Simulation summary

Q: What does PET-OMat-S (machine-learned potential) give for La3FeSn in P4mm, no. 99?
A: The volume of the unit cell is 146.3 Å³ and the number of atoms in the cell is 5.

Q: What does hybrid DFT (HSE06) give for theta-Al2O3 in C2/m, no. 12?
A: The unit cell volume is 186.8 Å³ and the number of formula units Z is 4.

Q: What does DFT (PBE) give for B2AlP2As in P3m1, no. 156?
A: The unit cell volume is 89.38 Å³ and the number of formula units Z is 1.

Q: What does DFT (r2SCAN) give for CsLi5S3 in P4/nmm?
A: The conventional cell volume (Z = 2) is 342.5 Å³ and the volume per atom is 19.03 Å³.

Q: What does DFT (PBEsol) give for InAl3P3Sb in P3m1?
A: The volume of the conventional unit cell is 189.2 Å³ and the number of formula units Z is 1.

Task: estimate the AM05 result for Sr2P2O7 in C2/m, no. 12.
Answer: volume of the conventional unit cell 323.0 Å³, number of atoms in the cell 22 and volume per atom 14.68 Å³

Q: What does DFT (PBEsol) give for GaSb?
A: The volume of the unit cell (8 atoms) is 228.6 Å³.

Task: estimate the DFT (r2SCAN) result for SrSi2 in P4_332, no. 212.
Answer: unit cell volume 279.7 Å³, number of atoms in the cell 12 and volume per atom 23.31 Å³

Task: estimate the hybrid DFT (HSE06) result for TaNb2C3 in P-62c, no. 190.
Answer: unit cell volume (Z = 2) 143.8 Å³

Q: What does PBEsol+D3(BJ) give for MgAl2P2 in P63/mmc?
A: The volume of the conventional unit cell is 187.0 Å³ and the number of formula units Z is 2.

Q: What does DFT (r2SCAN) give for ScGe3N5 in I4/m, no. 87?
A: The conventional cell volume is 968.4 Å³, the number of atoms in the cell is 72 and the volume per atom is 13.45 Å³.

Q: What does DFT (r2SCAN) give for Ti2Co2In in P4/mbm, no. 127?
A: The volume of the unit cell (10 atoms) is 147.1 Å³ and the volume per atom is 14.71 Å³.

Task: estimate the r2SCAN+D4 result for (HNO3)2(Cl2) in P21/c.
Answer: cell volume V (24 atoms) 356.2 Å³

Task: estimate the PW91 result for TiO2 in P3_221, no. 154.
Answer: volume of the conventional unit cell 179.9 Å³ and number of formula units Z 3

Q: What does r2SCAN+D3(BJ) give for SrAg2Te2 in P-3m1, no. 164?
A: The cell volume V (Z = 1) is 143.6 Å³.

Q: What does rev-vdW-DF2 give for CaCl2 in Fm-3m?
A: The cell volume (Z = 4) is 300.9 Å³.

Q: What does r2SCAN+rVV10 give for WTeSe in P-3m1?
A: The conventional cell volume is 141.5 Å³ and the number of atoms in the cell is 6.

Task: estimate the DFT (r2SCAN) result for HfNbMo2N4 in P2/m, no. 10.
Answer: cell volume V (8 atoms) 85.13 Å³ and volume per atom 10.64 Å³

Q: What does vdW-DF3-opt2 give for CsRbF in P-3m1, no. 164?
A: The volume of the unit cell is 252.9 Å³ and the number of formula units Z is 2.

Q: What does r2SCAN+U give for CuMnTeO4F2 in Pna2_1, no. 33?
A: The cell volume is 425.9 Å³ and the number of atoms in the cell is 36.

Q: What does r2SCAN+D3(BJ) give for ordered Ba3.5Ca0.5Cd in P1, no. 1?
A: The volume of the unit cell (10 atoms) is 498.7 Å³.

Task: estimate the r2SCAN+rVV10 result for Ge3PO4F3 in R3, no. 146.
Answer: conventional cell volume (hexagonal axes, 33 atoms) 494.2 Å³

Task: estimate the r2SCAN+U+rVV10 result for KMnO2 in P2_1/m, no. 11.
Answer: volume of the unit cell 105.8 Å³ and number of formula units Z 2

Task: estimate the DFT (r2SCAN) result for AgBaF3 in Pm-3m, no. 221.
Answer: unit-cell volume (5 atoms) 92.37 Å³